DFT results

1. MgSr₂Al₇ (space group P4̄m2): PET-OMat-S (machine-learned potential) formation energy -0.22 eV per atom
2. W3MoSe8 (space group P-6m2), (0001) surface, ending in Se over W, Se, Se, W, Se, Se and W, from the bulk band edges: hybrid DFT (HSE06) surface electron affinity 3.78 eV
3. SrCo₂GeAs (space group I4mm): DFT (r2SCAN) formation energy -0.48 eV per atom
4. Bi₂O₂(SeO₄) (space group Ccce), Biᵢ, at the chemical potentials of the host's decomposition phases: r2SCAN with HSE06 band edges formation energy with Fermi level in mid gap 4.33 eV
5. Na2LiCuO2 (space group P42/mnm): DFT (r2SCAN) electron mass (in the ab plane) 1.7 m_e, electron mass (along c) 2.6 m_e
6. MgRuGe (space group I4mm): DFT (r2SCAN) width of hyperbolic range 0.00 eV, mean interband ε2 from 800 to 2500 nm 7.1
7. MgNiCo₃O₈ (space group R3̄m): r2SCAN+U rms displacement along one axis at 0 K (Mg) 0.050 Å, rms displacement along one axis at 0 K (Ni) 0.039 Å, rms displacement along one axis at 0 K (Co) 0.034 Å, rms displacement along one axis at 0 K (O) 0.052 Å
8. Cd3BeSe4 (space group P-43m), interstitial Se: r2SCAN+rVV10 with HSE06 band edges unpaired electrons (charge +1) 1, unpaired electrons (charge 0) 0.00, unpaired electrons (charge -2) 0.00
9. cubic TiPtGe(110)/cubic ZnTe(110): r2SCAN+rVV10 with HSE06 band edges valence offset (film less substrate) 0.743 eV, conduction offset (film less substrate) 0.213 eV
10. BaAgAuZn (space group R3m): DFT (r2SCAN) mean Bader basin volume (Ba) 29.4 Å³, mean Bader basin volume (Ag) 25.7 Å³, mean Bader basin volume (Au) 29.3 Å³, mean Bader basin volume (Zn) 18.9 Å³
11. Ru6Al5Si (space group Cmmm): DFT (r2SCAN) (remark: metallic, and in good metals electrons carry most of the heat) bulk over shear modulus 1.87, longitudinal sound speed 6.98 km/s, transverse sound speed 3.90 km/s, mean sound speed 4.34 km/s, Debye temperature 549 K, minimum lattice thermal conductivity 1.5 W/(m K)
12. Sr2PdPtAl4 (space group Amm2): DFT (r2SCAN) width of hyperbolic range 0.00 eV, mean interband ε2 from 800 to 2500 nm 32
13. CoNi₃Se₄ (space group P4̄3m): DFT (PBEsol) formation energy -0.28 eV per atom
14. TaCo₂As₃ (space group P6₃/mmc): r2SCAN+rVV10 density 9.88 g/cm³, energy above competing phases 67 meV/atom, cohesive energy 4.91 eV/atom, states at Fermi level 0.51 per eV per atom
15. RuGe (space group Pnma): DFT (r2SCAN) volume 14.7 Å³ per atom
16. Sr₂MgAl₃ (space group R3̄m): DFT (r2SCAN) unscreened plasma energy of free electrons 5.21 eV, least unscreened plasma energy over polarisations 4.30 eV, lowest plasmon 11.71 eV, plasmonic quality −ε1/ε2 at 633 nm 0.50, sunlight absorbed by an opaque piece 35 %, daylight through a 10 nm film 31 %